At the DFT-r2SCAN level, YMg5Pd in Cmcm shows a free-carrier plasma energy without interband screening of 4.20 eV, a smallest principal Drude plasma energy ħω_p of 3.21 eV, a lowest plasmon excitation energy of 11.16 eV, a plasmonic figure of merit −ε′/ε″ at 633 nm of 0.97, an absorptance averaged over the solar spectrum in the opaque limit of 25 % and a luminous transmittance of a 10 nm thick film of 26 %. At the DFT-r2SCAN level, YZn2Sn in P4/mmm shows a free-carrier plasma energy without interband screening of 5.68 eV, a lowest plasmon excitation energy of 13.79 eV, a plasmonic figure of merit −ε′/ε″ at 633 nm of 0.24, an absorptance averaged over the solar spectrum in the opaque limit of 34 %, a luminous transmittance of a 10 nm thick film of 14 % and a width of the photon-energy range with hyperbolic dispersion of 0.00 eV. At the DFT-r2SCAN level, dimolybdenum phosphide in P21/m shows a free-carrier plasma energy without interband screening of 3.87 eV, a smallest principal Drude plasma energy ħω_p of 2.67 eV, a lowest plasmon excitation energy of 23.00 eV, an absorptance averaged over the solar spectrum in the opaque limit of 42 %, a luminous transmittance of a 10 nm thick film of 13 % and a width of the photon-energy range with hyperbolic dispersion of 0.00 eV. According to DFT-r2SCAN, Ta3ReRu in P4/mmm has a free-carrier plasma energy without interband screening of 4.20 eV, a smallest principal Drude plasma energy ħω_p of 2.44 eV, a lowest plasmon excitation energy of 16.16 eV, an absorptance averaged over the solar spectrum in the opaque limit of 41 %, a luminous transmittance of a 10 nm thick film of 17 % and a width of the photon-energy range with hyperbolic dispersion of 0.00 eV. At the DFT-r2SCAN level, Sr2PdCuIn4 in Amm2 shows a free-carrier plasma energy without interband screening of 4.21 eV, a smallest principal Drude plasma energy ħω_p of 3.79 eV, a lowest plasmon excitation energy of 11.22 eV, a plasmonic figure of merit −ε′/ε″ at 633 nm of 0.09, an absorptance averaged over the solar spectrum in the opaque limit of 39 % and a luminous transmittance of a 10 nm thick film of 26 %. According to DFT-r2SCAN, Li2Ca3N6 in Pmma has a free-carrier plasma energy without interband screening of 2.09 eV, a smallest principal Drude plasma energy ħω_p of 1.25 eV, a lowest plasmon excitation energy of 3.82 eV, a transparency window width above the plasmon energy of 1.55 eV, a plasmonic figure of merit −ε′/ε″ at 633 nm of 0.93 and an absorptance averaged over the solar spectrum in the opaque limit of 52 %. According to DFT-r2SCAN, V12MoRu3 in P4/mmm has a free-carrier plasma energy without interband screening of 5.38 eV, a smallest principal Drude plasma energy ħω_p of 4.93 eV, a lowest plasmon excitation energy of 10.74 eV, a plasmonic figure of merit −ε′/ε″ at 633 nm of 0.05, an absorptance averaged over the solar spectrum in the opaque limit of 34 % and a luminous transmittance of a 10 nm thick film of 13 %. According to DFT-r2SCAN, MgZrPt2 in Fm-3m has a free-carrier plasma energy without interband screening of 6.60 eV, a lowest plasmon excitation energy of 12.21 eV, a plasmonic figure of merit −ε′/ε″ at 633 nm of 0.64, an absorptance averaged over the solar spectrum in the opaque limit of 34 %, a luminous transmittance of a 10 nm thick film of 50 % and a mean imaginary dielectric constant ε₂ due to interband transitions at wavelengths of 800 to 2500 nm of 25. According to DFT-r2SCAN, Y4Au2Zn in R-3m has a free-carrier plasma energy without interband screening of 2.29 eV, a smallest principal Drude plasma energy ħω_p of 2.14 eV, a lowest plasmon excitation energy of 12.14 eV, a plasmonic figure of merit −ε′/ε″ at 633 nm of 0.44, an absorptance averaged over the solar spectrum in the opaque limit of 45 % and a luminous transmittance of a 10 nm thick film of 46 %. At the DFT-r2SCAN level, Ni9IrGa2 in P4/mmm shows a free-carrier plasma energy without interband screening of 4.46 eV, a smallest principal Drude plasma energy ħω_p of 4.10 eV, a lowest plasmon excitation energy of 16.35 eV, a plasmonic figure of merit −ε′/ε″ at 633 nm of 0.49, an absorptance averaged over the solar spectrum in the opaque limit of 31 % and a luminous transmittance of a 10 nm thick film of 19 %. At the DFT-r2SCAN level, HoCuAl in P-62m shows a free-carrier plasma energy without interband screening of 3.94 eV, a smallest principal Drude plasma energy ħω_p of 3.57 eV, a lowest plasmon excitation energy of 14.52 eV, a plasmonic figure of merit −ε′/ε″ at 633 nm of 0.05, an absorptance averaged over the solar spectrum in the opaque limit of 42 % and a luminous transmittance of a 10 nm thick film of 24 %. According to DFT-r2SCAN, Ti5Mn3 in P4/mmm has a free-carrier plasma energy without interband screening of 3.65 eV, a smallest principal Drude plasma energy ħω_p of 2.44 eV, a lowest plasmon excitation energy of 9.85 eV, an absorptance averaged over the solar spectrum in the opaque limit of 44 %, a luminous transmittance of a 10 nm thick film of 18 % and a width of the photon-energy range with hyperbolic dispersion of 0.00 eV. At the DFT-r2SCAN level, LaIr2GaGe in P4/nmm shows a free-carrier plasma energy without interband screening of 4.01 eV, a smallest principal Drude plasma energy ħω_p of 3.21 eV, a lowest plasmon excitation energy of 14.39 eV, an absorptance averaged over the solar spectrum in the opaque limit of 46 %, a luminous transmittance of a 10 nm thick film of 24 % and a width of the photon-energy range with hyperbolic dispersion of 0.00 eV. At the DFT-r2SCAN level, SrPd3P in Cm shows a free-carrier plasma energy without interband screening of 2.96 eV, a smallest principal Drude plasma energy ħω_p of 2.54 eV, a lowest plasmon excitation energy of 11.34 eV, an absorptance averaged over the solar spectrum in the opaque limit of 50 %, a luminous transmittance of a 10 nm thick film of 29 % and a width of the photon-energy range with hyperbolic dispersion of 0.00 eV. According to r²SCAN+rVV10, AgTeSe2 in Pmn21 has a free-carrier plasma energy without interband screening of 2.70 eV, a smallest principal Drude plasma energy ħω_p of 0.96 eV, a lowest plasmon excitation energy of 17.28 eV, an absorptance averaged over the solar spectrum in the opaque limit of 60 %, a luminous transmittance of a 10 nm thick film of 46 % and a width of the photon-energy range with hyperbolic dispersion of 1.29 eV. According to DFT-r2SCAN, Ba2Au6ZnAl in R-3m has a free-carrier plasma energy without interband screening of 4.13 eV, a smallest principal Drude plasma energy ħω_p of 3.31 eV, a lowest plasmon excitation energy of 9.10 eV, a plasmonic figure of merit −ε′/ε″ at 633 nm of 0.40, an absorptance averaged over the solar spectrum in the opaque limit of 39 % and a luminous transmittance of a 10 nm thick film of 29 %. According to r²SCAN+rVV10, Sr4YS5 in I4/m has a free-carrier plasma energy without interband screening of 2.83 eV, a smallest principal Drude plasma energy ħω_p of 2.69 eV, a lowest plasmon excitation energy of 1.44 eV, a transparency window width above the plasmon energy of 2.31 eV, an absorptance averaged over the solar spectrum in the opaque limit of 71 % and a luminous transmittance of a 10 nm thick film of 96 %. At the DFT-r2SCAN level, Ti3Si in Pm-3m shows a free-carrier plasma energy without interband screening of 3.64 eV, a lowest plasmon excitation energy of 17.31 eV, an absorptance averaged over the solar spectrum in the opaque limit of 38 %, a luminous transmittance of a 10 nm thick film of 22 % and a mean imaginary dielectric constant ε₂ due to interband transitions at wavelengths of 800 to 2500 nm of 52. According to r²SCAN+rVV10, AgSn2Bi in R-3m has a free-carrier plasma energy without interband screening of 9.37 eV, a smallest principal Drude plasma energy ħω_p of 8.39 eV, a lowest plasmon excitation energy of 12.43 eV, a plasmonic figure of merit −ε′/ε″ at 633 nm of 2.1, an absorptance averaged over the solar spectrum in the opaque limit of 14 % and a luminous transmittance of a 10 nm thick film of 22 %. According to DFT-r2SCAN, Ca3LaTl4 in R-3m has a free-carrier plasma energy without interband screening of 4.76 eV, a smallest principal Drude plasma energy ħω_p of 4.71 eV, a lowest plasmon excitation energy of 10.51 eV, a plasmonic figure of merit −ε′/ε″ at 633 nm of 0.66, an absorptance averaged over the solar spectrum in the opaque limit of 33 % and a luminous transmittance of a 10 nm thick film of 32 %. At the DFT-r2SCAN level, Hf3Ni4Si2 in P-62m shows a free-carrier plasma energy without interband screening of 3.38 eV, a smallest principal Drude plasma energy ħω_p of 2.33 eV, a lowest plasmon excitation energy of 16.88 eV, an absorptance averaged over the solar spectrum in the opaque limit of 45 %, a luminous transmittance of a 10 nm thick film of 17 % and a width of the photon-energy range with hyperbolic dispersion of 0.00 eV. At the DFT-r2SCAN level, BaPd2SnSb in P21/m shows a free-carrier plasma energy without interband screening of 4.53 eV, a smallest principal Drude plasma energy ħω_p of 3.33 eV, a lowest plasmon excitation energy of 11.79 eV, a plasmonic figure of merit −ε′/ε″ at 633 nm of 0.84, an absorptance averaged over the solar spectrum in the opaque limit of 40 % and a luminous transmittance of a 10 nm thick film of 54 %. At the DFT-r2SCAN level, Ti2NiIr9 in P4/mmm shows a free-carrier plasma energy without interband screening of 4.81 eV, a smallest principal Drude plasma energy ħω_p of 3.80 eV, a plasmonic figure of merit −ε′/ε″ at 633 nm of 0.05, an absorptance averaged over the solar spectrum in the opaque limit of 30 %, a luminous transmittance of a 10 nm thick film of 10 % and a width of the photon-energy range with hyperbolic dispersion of 0.00 eV. According to DFT-r2SCAN, Ca3In2Si4 in C2/m has a free-carrier plasma energy without interband screening of 2.12 eV, a smallest principal Drude plasma energy ħω_p of 1.19 eV, a lowest plasmon excitation energy of 13.22 eV, an absorptance averaged over the solar spectrum in the opaque limit of 50 %, a luminous transmittance of a 10 nm thick film of 22 % and a width of the photon-energy range with hyperbolic dispersion of 0.00 eV.